- Cu$_{2}$GeTe$_{3}$ in Imm2, orthorhombic, dilute Ir solute: r2SCAN+rVV10 (remark: it replaces Ge) heat of solution at saturation 1.96 eV, change of volume -10.2 Å³ per solute atom
- gamma-Cu$_{9}$In$_{4}$, dilute Si solute: r2SCAN meta-GGA (remark: it replaces In) heat of solution at saturation 0.17 eV, change of volume -7.3 Å³ per solute atom
- ThAuSi in P-6m2, hexagonal, dilute Ga solute: r2SCAN meta-GGA (remark: it replaces Au) heat of solution at saturation -0.03 eV, change of volume -3.7 Å³ per solute atom
- IrO$_{2}$ in P4$_{2}$/mnm, tetragonal, dilute Te solute: r2SCAN meta-GGA (remark: it replaces Ir) heat of solution at saturation 1.32 eV, change of volume 4.6 Å³ per solute atom
- δ-AuSn in P63/mmc, dilute Cu solute: r2SCAN meta-GGA (remark: it replaces Au) heat of solution at saturation 0.11 eV, change of volume -9.0 Å³ per solute atom
- Fe$_{4}$Pt in I4/m, tetragonal, dilute Mn solute: r2SCAN meta-GGA (remark: it replaces Fe) heat of solution at saturation 0.94 eV, change of volume 2.0 Å³ per solute atom, solute moment 3.5 μB
- ZrSn$_{2}$ in Fddd, orthorhombic, dilute Cu solute: r2SCAN meta-GGA (remark: it replaces Sn) heat of solution at saturation 1.24 eV, change of volume -6.2 Å³ per solute atom